First-principles data

r²SCAN+U run on ZrWO₄ (zirconium tungsten oxide) (I4₁/amd) finished: maximum phonon frequency = 694 cm⁻¹, average phonon wavenumber = 381 cm⁻¹, equivalent Debye temperature for the first phonon frequency moment = 730 K, widest gap in the phonon density of states = 0 cm⁻¹, phonon zero-point energy EZP = 70.8 meV atom⁻¹, specific heat at constant volume at 298 K = 0.328 J g⁻¹ K⁻¹
r2SCAN run on CaPtGe (calcium platinum germanide) (P2₁/c) finished: absorption cross section per unit volume of a small sphere in water from 400 to 700 nm = 19 μm²/μm³, absorption cross section per unit volume of a small sphere in water from 700 to 1350 nm = 4.4 μm²/μm³
r2SCAN run on intermetallic Sc₇In (Fm3̄m) finished: unscreened Drude plasma frequency ħω_p = 2.34 eV, energy of the lowest plasmon mode = 12.87 eV, plasmonic quality factor −ε1/ε2 at 633 nm = 0.62, solar energy absorption of an opaque layer = 40 %, T_vis of a 10 nm film = 40 %, mean interband ε″ (800–2500 nm) = 46
r²SCAN+U shifted to the HSE06 gap run on Rb₂NiOsO₆ (rubidium nickel osmium oxide) (P3̄m1) finished: index of refraction at 589 nm for light polarized perpendicular to the c-axis = 2.43, c-axis refractive index at 589 nm = 3.57
HSE03 run on ZrTaV₂Ge₂ (zirconium tantalum vanadium germanide) (P4mm), neutral tantalum-on-vanadium antisite, 24-atom simulation cell finished: density of electronic states g(E) within roughly 0.4 eV on either side of the Fermi level = 0.343 states/eV per atom
r²SCAN+rVV10 run on Mg1 Po2 (Pa3̄) finished: average Bader charge of Mg = 1.59 e, average Bader charge of Po = -0.79 e
r2SCAN run on intermetallic CaAlSn₂ (I4/mmm) finished: unscreened Drude plasma frequency ħω_p = 4.77 eV, unscreened plasma energy (minimum over polarisation directions) = 1.67 eV, energy of the lowest plasmon mode = 13.04 eV, solar energy absorption of an opaque layer = 42 %, T_vis of a 10 nm film = 20 %, width of the photon-energy range with hyperbolic dispersion = 0.41 eV
r2SCAN run on intermetallic Sc₃MnRu₄ (P4/mmm) finished: Sc-3d N(EF) per eV per Sc atom = 0.34, Mn-3d N(EF) per eV per Mn atom = 0.36, Ru-4d N(EF) per eV per Ru atom = 0.58
HSE06 run on half-Heusler NdPdBi, electrons as charge carriers finished: thermopower S with 1e+18 carriers/cm³ at 300 K = -562 μV K⁻¹, thermopower S with 1e+19 carriers/cm³ at 300 K = -367 μV K⁻¹, thermopower S with 1e+20 carriers/cm³ at 300 K = -175 μV K⁻¹, thermopower S with 1e+21 carriers/cm³ at 300 K = -41 μV K⁻¹
r2SCAN run on AgMnTeO6 (P-31c) finished: net magnetic moment μ = 0.22 μB/atom
r2SCAN run on Nd1 O4 P1 (P6₂22) finished: crystal density = 4.27 g cm⁻³, formation energy ΔEcp relative to the most competing phases = 34 meV atom⁻¹; vs experiment: Nd1 O4 P1 (monazite, P21/c): density 5.43 g/cm³ (natural mineral, calculated from cell)
r²SCAN+SOC run on Ca2 O5 Te1 (C2/c), electrons as charge carriers finished: thermopower S with 1e+18 carriers/cm³ at 300 K = -419 μV K⁻¹, thermopower S with 1e+19 carriers/cm³ at 300 K = -227 μV K⁻¹, thermopower S with 1e+20 carriers/cm³ at 300 K = -77 μV K⁻¹, thermopower S with 1e+21 carriers/cm³ at 300 K = -20 μV K⁻¹
r²SCAN+rVV10 run on Nb₂MoS₆ (niobium molybdenum sulfide) (C2/m) finished: absorption cross section per unit volume of a small sphere in water from 400 to 700 nm = 14 μm²/μm³, absorption cross section per unit volume of a small sphere in water from 700 to 1350 nm = 4.7 μm²/μm³
r²SCAN with HSE06 band edges run on 4H-SiC, substitutional tantalum impurity at the silicon site, 2a site at (0, 0, 0) (remark: further charges may be stable) finished: unpaired-spin count for q = +1 = 0.00, unpaired-spin count for q = 0 = 1
r2SCAN run on intermetallic YAg₈ (I4/mmm) finished: product of resistivity and electron mean free path along the least favourable axis = 18.9 ×10⁻¹⁶ Ω m²
r²SCAN+rVV10 run on Cs₃Bi₂PuS₆ (cesium bismuth plutonium sulfide) (C2/m) finished: net magnetic moment μ = 0.42 μB/atom
r²SCAN+rVV10 run on K₂Li₂PaTe₄ (potassium lithium protactinium telluride) (C2/m) finished: electric field gradient (EFG) Vzz at potassium nuclei = -0.43 ×10²¹ V/m², EFG asymmetry parameter η at the K site = 0.29, magnitude of the K quadrupole coupling constant = 0.630 MHz, highest nuclear quadrupole resonance frequency of potassium = 0.319 MHz, electric field gradient (EFG) Vzz at lithium nuclei = -0.026 ×10²¹ V/m², EFG asymmetry parameter η at the Li site = 0.78
r2SCAN run on YTaO₄ (yttrium tantalum oxide) (Cmc2₁), uniaxial [001] strain of -1.5% finished: maximum first-shell bond length around tantalum = 2.113 Å, mean transverse normal strain = 0.381 %
HSE06 run on wurtzite AlN, yttrium-zirconium pair (Y_Al–Zr_Al) (remark: shallow levels aren't counted) finished: highest thermodynamically stable charge state = 1 e, lowest stable charge state q_min = -1 e
r2SCAN run on H4 N1 O3 W1 (P4̄m2) finished: lowest of the three principal plasma energies = 5.08 eV, second-highest principal plasma energy divided by the highest = 0.95, solar absorptance of a flat surface = 30 %, T_vis (daylight, 10 nm thick film) = 96 %, plasmonic quality factor −ε1/ε2 at 633 nm = 6.56, reflectance at 633 nm = 87 %
r2SCAN run on intermetallic Rh₅CuAl₄ (P4/mmm) finished: width of the photon-energy range with hyperbolic dispersion = 0.00 eV, mean interband ε″ (800–2500 nm) = 29
HSE06 run on Ca3 F1 N3 Si1 (C2/c) finished: calculated band-gap energy = 3.64 eV
r2SCAN run on La₃BiO₆ (lanthanum bismuth oxide) (Cmcm), temperature: 300 finished: LTC in the direction of easiest heat flow at 300 K from the phonon Boltzmann equation at the r2SCAN level = 5.73 W m⁻¹ K⁻¹, average lattice thermal conductivity κL at 300 K without isotope scattering (Boltzmann transport equation, r2SCAN) = 4.04 W m⁻¹ K⁻¹, proportion of heat-carrying phonon scattering due to four-phonon interactions in an r2SCAN BTE calculation at 300 K = 4.1 %, cutoff MFP giving half of the total lattice thermal conductivity at 300 K by the BTE with the r2SCAN meta-GGA = 48.2 nm, lattice thermal conductivity along the a axis at 300 K from the Boltzmann transport equation with r2SCAN = 3.98 W m⁻¹ K⁻¹, b-axis lattice thermal conductivity at 300 K from the Boltzmann transport equation with r2SCAN = 2.41 W m⁻¹ K⁻¹
HSE06+SOC run on Cu2ZrTe2Se (C2/m), holes finished: maximum power factor divided by relaxation time at 300 K = 3.4 ×10¹⁰ W/(m K² s), maximum power factor divided by relaxation time at 600 K = 9.4 ×10¹⁰ W/(m K² s), maximum power factor divided by relaxation time at 900 K = 18 ×10¹⁰ W/(m K² s)